First-principles data

[DFT-r2SCAN] RbCdBiF6 [P312]: unit-cell volume (9 atoms) = 185.7 Å³
[r2SCAN+rVV10] Rb2ZrO3 [No. 12]: unit-cell volume (Z = 4) = 402.7 Å³, volume per atom = 16.78 Å³
[DFT-PBE] Sc2InGa3N6 [No. 8]: unit-cell volume = 276.9 Å³, number of atoms in the cell = 24, volume per atom = 11.54 Å³
[WC] BaAgI2Br [No. 5] (remark: doubtful: it relaxed to a cell whose proportions differ from the given one's by over 8%): unit-cell volume (20 atoms) = 739.7 Å³
[DFT-r2SCAN] Os2MnSn [Fm-3m]: unit-cell volume (16 atoms) = 241.8 Å³
[DFT-r2SCAN] K2Li3FeO4 [P21/c]: unit-cell volume = 493.6 Å³, number of formula units Z = 4, volume per atom = 12.34 Å³
[DFT-PBEsol] MgSnBi2 [No. 123]: unit-cell volume = 108.9 Å³, number of formula units Z = 1, volume per atom = 27.23 Å³
[MACE-MPA-0 (machine-learned potential)] Mg3TiAg4 [P4/mmm]: unit-cell volume = 147.8 Å³, number of formula units Z = 1